## CuCrZrS<sub>4</sub> (Imma)
r2SCAN meta-GGA results
density: 4.22 g/cm³
energy above competing phases: -25 meV/atom
cohesive energy: 4.80 eV/atom

## SrNiIn (Pnma)
r2SCAN meta-GGA results
density: 6.231 g/cm³
mean distance to the nearest neighbour: 2.840 Å
lattice constant a: 7.489 Å
lattice constant b: 4.477 Å
lattice constant c: 8.303 Å
mean distance from the Ni site to its 9 nearest neighbours: 3.003 Å

## amorphous Ge<sub>13.5</sub>Si<sub>20</sub>S<sub>66.5</sub>
a learned potential results
density: 1.853 g/cm³
number density: 30.38 atoms/nm³
mean coordination: 2.682

## Li<sub>2</sub>Ca<sub>2</sub>NdYF<sub>12</sub> (C2)
r²SCAN0 results
density: 4.01 g/cm³
energy above competing phases: 62 meV/atom

## Sc<sub>2</sub>Fe<sub>3</sub>Ru (P6<sub>3</sub>/mmc)
r2SCAN meta-GGA results
density: 6.56 g/cm³
energy above competing phases: 21 meV/atom
cohesive energy: 4.98 eV/atom
states at Fermi level: 0.44 per eV per atom

## ZrNbC2 (P4/mmm)
r2SCAN meta-GGA results
density: 7.15 g/cm³
energy above competing phases: 33 meV/atom
cohesive energy: 7.65 eV/atom
states at Fermi level: 0.30 per eV per atom

## InBO<sub>2</sub> (R-3)
r2SCAN meta-GGA results
density: 4.68 g/cm³
energy above competing phases: 93 meV/atom
cohesive energy: 5.49 eV/atom
states at Fermi level: 0.01 per eV per atom

## AuAg2InSn4 (P-3m1)
r2SCAN meta-GGA results
density: 8.514 g/cm³
mean distance to the nearest neighbour: 2.836 Å
lattice constant a: 4.484 Å
lattice constant c: 11.23 Å
mean distance from the Ag site to its 8 nearest neighbours: 2.893 Å

## Li<sub>2</sub>NiOsIr<sub>4</sub> (Pmm2)
r2SCAN meta-GGA results
density: 16.26 g/cm³
energy above competing phases: 78 meV/atom
cohesive energy: 5.64 eV/atom
states at Fermi level: 0.68 per eV per atom

## Li2FeInO4 (I-4m2)
r²SCAN+U results
density: 5.16 g/cm³
energy above competing phases: 29 meV/atom

## Ag6Zn2Si (Imm2)
r2SCAN meta-GGA results
density: 9.18 g/cm³
cohesive energy: 2.72 eV/atom
states at Fermi level: 0.238 per eV per atom

## amorphous Si<sub>0.61</sub>Y<sub>0.39</sub>O<sub>1.381</sub>N<sub>0.283</sub>
r²SCAN+rVV10 results
remark: a learned potential made the glass
density: 3.73 g/cm³

## B19 TiAu
r2SCAN meta-GGA results
density: 12.1 g/cm³

## In<sub>3</sub>Ga<sub>2</sub>N<sub>5</sub> (I-4m2)
r2SCAN meta-GGA results
density: 6.643 g/cm³
mean distance to the nearest neighbour: 2.050 Å
lattice constant a: 3.381 Å
lattice constant c: 24.22 Å
mean distance from the N site to its 4 nearest neighbours: 2.083 Å

## Ba<sub>16</sub>Zr<sub>3</sub>Ti<sub>12</sub>RuO<sub>48</sub> (P1)
HSEsol results
density: 6.32 g/cm³
energy above competing phases: 2 meV/atom

## amorphous Ta58Y31Hf11 oxide
r²SCAN+rVV10 results
remark: a learned potential made the glass
density: 7.42 g/cm³

## amorphous Al<sub>0.52</sub>B<sub>0.39</sub>Si<sub>0.09</sub>O<sub>0.725</sub>N<sub>0.547</sub>
r²SCAN+rVV10 results
remark: a learned potential made the glass
density: 2.756 g/cm³
Young's modulus: 143.485 GPa
mean coordination of the cations: 3.826
mean bond length: 1.710 Å
formation energy: -2.081 eV/atom

## chalcopyrite CuGaS2 (I-42d)
r2SCAN meta-GGA results
density: 4.41 g/cm³
energy above competing phases: -68 meV/atom
cohesive energy: 3.87 eV/atom
lab value: density = 4.35 g/cm³ (gallite, calculated from X-ray cell)

## Na<sub>5</sub>V<sub>3</sub>F<sub>14</sub> (Cccm)
r²SCAN+U results
density: 3.23 g/cm³

## CdBeSe2 (Pna21)
r2SCAN meta-GGA results
density: 5.22 g/cm³
energy above competing phases: 25 meV/atom
cohesive energy: 3.31 eV/atom

## CoScVS<sub>4</sub> (P4<sub>1</sub>22)
r²SCAN+rVV10 results
density: 3.68 g/cm³
energy above competing phases: 193 meV/atom
cohesive energy: 4.98 eV/atom
states at Fermi level: 0.33 per eV per atom

## Pb<sub>2</sub>Cu<sub>2</sub>O<sub>7</sub> (Fd-3m)
r²SCAN+U results
density: 8.76 g/cm³
energy above competing phases: 188 meV/atom
states at Fermi level: 0.03 per eV per atom

## wurtzite indium(III) antimonide
r²SCAN+rVV10 results
density: 5.67 g/cm³
energy above competing phases: 9 meV/atom
cohesive energy: 2.91 eV/atom
lab value: InSb (cubic, F-43m): density = 5.78 g/cm³; InSb (zincblende, F-43m): cohesive energy = 538 kJ/mol, or 2.79 eV per atom (298 K, atomization enthalpy from thermochemical data)

## rock-salt HgS (Fm-3m)
r2SCAN meta-GGA results
density: 9.129 g/cm³
mean distance to the nearest neighbour: 2.766 Å
lattice constant a: 5.532 Å
shortest distance from Hg to another atom: 2.766 Å
lab value: HgS (cinnabar (α, hexagonal), P3121): density = 8.18 g/cm³

## clinopyroxene zinc metasilicate (C2/c)
r2SCAN meta-GGA results
density: 4.24 g/cm³
energy above competing phases: 28 meV/atom
cohesive energy: 5.40 eV/atom
lab value: ZnSiO3 (amorphous): density = 3.86 g/cm³ (glass)

## amorphous 64.9HfO<sub>2</sub>·15.5Sc<sub>2</sub>O<sub>3</sub>·12.8Al<sub>2</sub>O<sub>3</sub>·6.8La<sub>2</sub>O<sub>3</sub>
r²SCAN+rVV10 results
remark: a learned potential made the glass
density: 6.89 g/cm³

## LaNi<sub>4</sub>Ag (F-43m)
DFT (PBEsol) results
remark: doubtful
density: 9.281 g/cm³
mean distance to the nearest neighbour: 2.608 Å
lattice constant a: 7.011 Å
mean distance from the La site to its 16 nearest neighbours: 2.941 Å

## Ni<sub>2</sub>Al<sub>2</sub>O<sub>5</sub> (C2/m)
r²SCAN+U results
density: 5.00 g/cm³
energy above competing phases: 37 meV/atom

## amorphous Ta80Si12Zn8 oxide
r²SCAN+rVV10 results
remark: a learned potential made the glass
density: 6.875 g/cm³
Young's modulus: 94.958 GPa
mean coordination of the cations: 5.328
mean bond length: 1.926 Å
formation energy: -2.950 eV/atom

## Ge<sub>3</sub>Ir<sub>2</sub>Te<sub>3</sub> (R-3)
r2SCAN meta-GGA results
density: 8.95 g/cm³
energy above competing phases: -44 meV/atom
cohesive energy: 4.49 eV/atom

## HfTiGe2O8 (Cmm2)
r2SCAN meta-GGA results
density: 6.654 g/cm³
mean distance to the nearest neighbour: 1.914 Å
lattice constant a: 6.393 Å
lattice constant b: 6.484 Å
lattice constant c: 6.015 Å
mean distance from the Ti site to its 6 nearest neighbours: 1.969 Å

## PtGeTe (P2<sub>1</sub>3)
r²SCAN+rVV10 results
density: 10.63 g/cm³
cohesive energy: 4.69 eV/atom